rev-vdW-DF2 predicts that GeSi6C3 (R3m) (at 3 GPa) has a mean atomic volume of 13.7 Å³/atom.

r2SCAN+rVV10 gives NaHg2Cl5 (P1) a calculated electronic band gap of 2.60 eV.

PBEsol predicts that HfIrGe2 (P4/nmm) has a C33 of 239.1 GPa, a C44 of 83.73 GPa, a polycrystalline Poisson's ratio ν (Hill average) of 0.262, a longitudinal wave velocity of the polycrystalline aggregate of 4.501 km/s, a speed of sound (shear waves, polycrystal) of 2.555 km/s and a Debye temperature Θ_D from the average sound velocity of 331.1 K.

DD-RSH-CAM predicts that C2H3AgClN (P21/m) (under 3 GPa) has a calculated electronic band gap of 5.64 eV.

HSE06+D3 gives HgGaBr4 (P-1) a calculated electronic band gap of 3.44 eV.

r²SCAN gives RbKRuF6 (P312) a V_zz at the Rb nucleus of 0.74 ×10²¹ V/m², a Rb-site field-gradient asymmetry parameter of 0.22, a magnitude of C_Q(Rb) of 2.39 MHz, a highest nuclear quadrupole resonance frequency of rubidium of 1.20 MHz, a V_zz at the K nucleus of 2.50 ×10²¹ V/m² and a K-site field-gradient asymmetry parameter of 0.01.

PBEsol predicts that SrPd (R-3m) (on the lattice of SrCu) has a lowest ω_opt(Γ) (< 0 if imaginary) of 76.94 cm⁻¹.

r2SCAN+rVV10 gives Sc2OsCd (Pm-3m) a density of 8.75 g/cm³, an energy relative to the most stable decomposition products of 38 meV per atom, a cohesive energy (E_coh) of 5.03 eV per atom and a density of states at the Fermi level of 0.48 per eV per atom.

r2SCAN+rVV10 gives GaCrS3 (P3c1) a sliding barrier ΔE_slide of 0.44 meV/Å².

r²SCAN predicts that Sc4MnAl3 (Pmmm) has a net magnetization of 0.00 Bohr magnetons per atom.

PBEsol predicts that Sr3Sc4O9 (R3) (remark: doubtful) has a m_h* (harmonic average over directions) of 1.338 m_e.

r2SCAN+rVV10 gives ZnSbN (Cm) a λ_dip (reflectance) of 490 nm and a reflectivity at the dip of 28 %.

r2SCAN+rVV10 predicts that Dy5C2Br9 (P21/c) has a hole effective mass at 5° from the c* axis of 6.6 m_e, a hole effective mass along the b axis of 18 m_e and a m_h* (5° from a) of 30 m_e.

r²SCAN gives the (1 0 0) surface of RhSbAs (P21/c) an electron work function of 4.86 eV.

In the lab, ThPb (I41/amd) shows a density of 12.51 g/cm³ (tetragonal, related to α-ThSi2, X-ray density, X-ray powder diffraction). r²SCAN predicts that ThPb (I41/amd) has a density of 11.8 g/cm³.

r²SCAN predicts that Ta3Cr3C (Fd-3m) has a calculated band gap with SOC of 0.00 eV.

r2SCAN+rVV10 predicts that Fm-3m Pt(110) on Pnma CaTiO3(010), fit 4 has a shortest film–substrate distance of 2.06 angstrom and an interface dipole of 0.850 eV.

HSE06+BSE gives Lu4Si3GeO14 (Pm) (remark: doubtful) a binding energy of the first direct exciton of 0.955 eV and a refractive index n at 589 nm with electron-hole interaction of 1.826.

r2SCAN+U predicts that NaCaMnO4 (Cmcm) has a formation energy from the elements of -2.19 eV per atom.

r²SCAN predicts that CaNi4P2 (R-3m) has a (ρλ)_max (worst transport axis) of 73.5 ×10⁻¹⁶ Ω m² and a spin polarization of the current of 0.0 %.

r2SCAN+rVV10 predicts that Ru(CO)3(BF4)2·3H2O (R-3) has an energy spacing of the two uppermost valence bands of 0.00 eV.

PET-OMat-S (machine-learned potential) predicts that a neutral H interstitial in SrPd2Ga (P63/mmc) (32-atom cell, from the pure elements) has an energy of formation of -0.39 eV.

r²SCAN predicts that Mn4GaAl (P-1) has an elastic tensor component C45 of -9.7 GPa, an elastic tensor component C46 of 13.0 GPa and an elastic tensor component C56 of -0.6 GPa.

r2SCAN with HSE06 band edges gives H in an interstitial position in ZnWO3F2 (Cmcm) (defect formation energy minimized over growth conditions) a formation energy for E_F in the middle of the band gap of -0.34 eV.